ZrHf₃N (#221) / r²SCAN / Hf 5d partial density of states at the Fermi level per eV per Hf atom 0.61 / Zr 4d partial density of states at the Fermi level per eV per Zr atom 1.44 / N 2p partial density of states at the Fermi level per eV per N atom 0.030
CoK₃Cl₅ (#140) / HSE06 / theoretical min. direct gap 4.57 eV
Pd₅Ni₂La₄ (#10) / r²SCAN / density of electronic states at εF 0.54 per eV per atom
C₅H₁₀Cl₂CuN₄ (#2) / r2SCAN+rVV10 / density of states effective mass for electrons 11 m₀ / effective density of states for electrons at T = 300 K 9.2e+20 cm^-3 / CB1–CB2 separation within the CBM spin channel 0.14 eV / spin splitting between the conduction band edges 2.26 eV / effective mass (holes) 37 m₀ / hole DOS mass mdh 15 m₀
Na₂LiN₃H₆ (#84), nitrogen vacancy defect, site 8k, fractional coordinates 0.2, 0.72, 0.34, μi from the compound's decomposition phase equilibrium / r2SCAN with HSE06 band edges (remark: further charges may be stable) / formation energy in the +1 charge state with the Fermi level at the valence band maximum -1.91 eV / formation energy in the 0 charge state with the Fermi level at the valence band maximum 2.05 eV
InAlP2 (P-4m2), O on P's site / r2SCAN with HSE06 band edges (remark: further charges may be stable) / zero-phonon transition energy for hole capture by the q = 0 defect 1.15 eV / Franck–Condon relaxation energy on hole trapping by the 0 charge state 0.64 eV / mean phonon energy ħω for hole capture at q = 0 23 meV / lower-bound estimate of the Huang–Rhys parameter S for hole trapping in charge state 0 27.9 / classical hole capture barrier from the configuration coordinate diagram (initial charge 0) 0.10 eV / emission peak energy for radiative hole capture in charge state 0 0.51 eV
NiCuO₂ (#141) / r2SCAN+U / shear modulus G 80 GPa / E-modulus 209 GPa
Ru₄Nb₃Ge (#166) / r²SCAN / interband ε2 averaged over 800–2500 nm 42
Hf4InGaC2 (P-6m2), spin-orbit: if heavy / Ziman's formula (on r2SCAN's electron-phonon coupling, with PBEsol's spin-orbit correction) / (1/ρ)(dρ/dT) of the phonon-limited resistivity at 300 K in r2SCAN with any SOC correction 0.377 % per K
GaPt₉Zr₂ (#123) / r²SCAN / dNN(Pt–Ga) 2.78 Å / dNN(Pt–Pt) 2.78 Å / dNN(Zr–Pt) 2.81 Å
monoclinic HfO2 (P21/c), Mg on Hf's site next to interstitial Li / HSE06 (remark: the host may rearrange around Mg_Hf–Li_i(+1)) / (-/+) charge transition level above the VBM 0.99 eV / (-/+) charge transition level below the CBM 4.70 eV
SnAgF₆ (#2), under biaxial strain of +3% in the (001) plane / r²SCAN / softest optical mode frequency at q = 0 (negative if unstable) 78.23 cm⁻¹
Ga₄PtIr₃Ca₂ (#115) / r²SCAN / volume-normalised absorption cross-section of a small spherical particle in water over 400–700 nm 17 μm²/μm³ / volume-normalised absorption cross-section of a small spherical particle in water over 700–1350 nm 4.9 μm²/μm³
GaPt₇Pd₂Sb₂ (#65) / r²SCAN / 4d-projected electron count per Pd site in the occupied bands 9.3 / mean energy of the filled palladium 4d states measured from the Fermi level -3.12 eV / 5d-projected electron count per Pt site in the occupied bands 9.0 / mean energy of the filled platinum 5d states measured from the Fermi level -3.25 eV / 4s-projected electron count per Ga site in the occupied bands 1.2 / mean energy of the filled gallium 4s states measured from the Fermi level -7.13 eV
InAl2N3 (P3m1), -1.5% uniaxial strain along [0001] / MACE-MPA-0 (machine-learned potential) / strain energy per atom 2.885 meV per atom / uniaxial stress (tension positive) -4.999 GPa
LaTe3 (Cmcm) / r2SCAN+SOC (remark: The undoped crystal's own electrons and holes change the coefficient by 10 μV/K or more up to 10²¹ per cm³ at 300 K, up to 10²¹ at 600 K and up to 10²¹ at 900 K, and the second set's often at heavier doping and lower temperature too. Those values, of which some even have their sign reversed, hang on the overlap, and on giving electrons and holes the same relaxation time. r2SCAN can close a real gap. HSE06 gives these bands no gap) / intrinsic thermopower at 300 K -2 μV/K / intrinsic thermopower at 600 K -4 μV/K
Bi₂SnCd (#122) / r2SCAN+rVV10 / density of electronic states at εF 0.041 per eV per atom
Ga₂MnSe₄ (#121) / r²SCAN / average electron effective mass 0.22 m₀
CaY2MgAl2Hf2O12 (I-42d) / r2SCAN+U ΔSCF, scaled to measurement / est. first 4f-to-5d transition energy of Ce(III) in absorption 3.17 eV
AgGa₀.₆₃₃In₀.₃₆₇O₂ (#166), random mixed crystal / r²SCAN / average volume per atom 13 Å³/atom
Pnma GeS(100)/P6₃/mmc GaSe(0001) heterojunction / r2SCAN+rVV10 with HSE06 band edges / valence band offset Ev(GeS) − Ev(GaSe) 0.36 eV / conduction band offset Ec(GeS) − Ec(GaSe) 0.25 eV
Co3CuAl4 (P2/m) / PET-OMat-S (machine-learned potential) / bulk modulus 149 GPa
β-YbLaS₃ / r²SCAN / R(450 nm) 22 % / R(550 nm) 21 % / R(633 nm) 19 % / R(650 nm) 19 %
C₁₂H₁₈IN (#4) / HSE06 / theoretical energy gap 4.5 eV
InPdCa (#62) / r²SCAN / λ 0.30 / Σλ_ν/λ for the three lowest phonon branches (ν = 1–3) 24 % / superconducting transition temperature 0.00 K / anisotropic superconducting transition temperature 0.00 K / renormalized Sommerfeld coefficient γ0(1 + λep) 4.0 mJ/(K² mol of formula units) / N(EF) for both spins 0.44 per eV per atom
Cu₂TiHfSi₄ (100) surface (#99), TiCuSi₂-terminated, with HfCuSi₂ beneath / r²SCAN / E_vac − EF 4.6 eV
BiGaMg₁₄ (#187) / r²SCAN / L* (CIELAB colour) 94 / CIELAB a* 0.00 / CIELAB b* 0.00 / colour coordinate C* (CIELAB) 0.00
Sn₂Pd₃Rh (#26) / r²SCAN / EFG Vzz (Rh) -4.13 ×10²¹ V/m² / asymmetry parameter of the electric field gradient at Rh 0.57
Co₃O₂F₄ (#2) / r2SCAN+U / asymptotic Curie temperature -682 K
C₆H₁₀HgO₂ (#14) / r2SCAN+rVV10 / theoretical min. direct gap 3.24 eV / theoretical band-gap energy (incl. SOC) 3.21 eV
Zn₃BaF₉ (#191) / r²SCAN / net magnetic moment μ 0.1 μB per atom
Rh₅RuZr₆ (#65) / r²SCAN / theoretical energy gap 0.0 eV